Calculated properties

formula; symmetry; method; result
Sr₂RhZn₃; Pmm2, No. 25; r²SCAN; "conventional cell volume 144.9 Å³; number of atoms in the cell 6; volume per atom 24.15 Å³"
MgZnO₂; Cm, No. 8; SevenNet-l3i5 (machine-learned potential); "conventional cell volume 295.7 Å³; number of formula units Z 6"
Hg₂SnSiAs₄; I4̄, No. 82; r2SCAN+rVV10; "cell volume V 414.1 Å³; number of atoms in the cell 16"
Sn₂Pb₉Si; P3m1, No. 156; HSE06; conventional cell volume (12 atoms) 463.5 Å³
CaSn₂N₂; R3̄m, No. 166; HSE06+D3; "cell volume V (hexagonal axes, 15 atoms) 255.5 Å³; volume per atom 17.03 Å³"
Ti10Sb7; P-31m; r²SCAN; "cell volume 321.3 Å³; number of atoms in the cell 17"
thorium nitride chloride (ThNCl); P4/nmm, No. 129; r2SCAN+rVV10; unit cell volume (Z = 2) 115.4 Å³
Pt₂Ni₂CuRu₃; I4mm, No. 107; r²SCAN; "unit cell volume 208.6 Å³; number of atoms in the cell 16"
HfTaAg; P4/nmm, No. 129; GAM; "cell volume V 117.3 Å³; number of formula units Z 2; volume per atom 19.55 Å³"
HfGeN₂O; I4mm, No. 107; PBEsol; conventional cell volume (10 atoms) 151.5 Å³
BaSiF6; Fm-3m; r2SCAN+D4; "unit cell volume (Z = 4) 625.0 Å³; volume per atom 19.53 Å³"
SnGeSe₃; P3̄1m, No. 162; r2SCAN+rVV10; "cell volume V (Z = 2) 260.0 Å³; volume per atom 26.00 Å³"